Calculated properties

| Compound | Symmetry | Functional | Distance to the next valence band [eV] |
|---|---|---|---|
| C$_{14}$H$_{12}$BrF$_{3}$O$_{2}$ | P2$_{1}$, #4 | r²SCAN+rVV10 | 0.00 |